Calculated properties

CrGeVO$_6$ (#102); r²SCAN+U; mean phonon frequency (Cr): 312 cm-1; mean phonon frequency (Ge): 260 cm-1; mean phonon frequency (V): 313 cm-1; mean phonon frequency (O): 486 cm-1
SrIn2SnO6 (R-3); DFT (r2SCAN); mean phonon frequency (Sr): 129 cm-1; mean phonon frequency (In): 175 cm-1; mean phonon frequency (Sn): 206 cm-1; mean phonon frequency (O): 425 cm-1
hexagonal FeGe (P6/mmm); DFT (r2SCAN); mean phonon frequency (Fe): 219 cm-1; mean phonon frequency (Ge): 159 cm-1
alpha-quartz SiO$_2$; DFT (r2SCAN); mean phonon frequency (Si): 608 cm-1; mean phonon frequency (O): 546 cm-1
LaMg$_2$H$_7$ (#92); DFT (r2SCAN); mean phonon frequency (La): 123 cm-1; mean phonon frequency (Mg): 237 cm-1; mean phonon frequency (H): 953 cm-1
Sr4HfZr3O12 (P-1); DFT (r2SCAN); mean phonon frequency (Sr): 129 cm-1; mean phonon frequency (Hf): 164 cm-1; mean phonon frequency (Zr): 234 cm-1; mean phonon frequency (O): 385 cm-1
inverse perovskite LiBaF$_3$; DFT (r2SCAN); mean phonon frequency (Li): 399 cm-1; mean phonon frequency (Ba): 104 cm-1; mean phonon frequency (F): 241 cm-1
Cs$_2$SnS$_3$ (#12); r²SCAN+rVV10; mean phonon frequency (Cs): 53 cm-1; mean phonon frequency (Sn): 146 cm-1; mean phonon frequency (S): 200 cm-1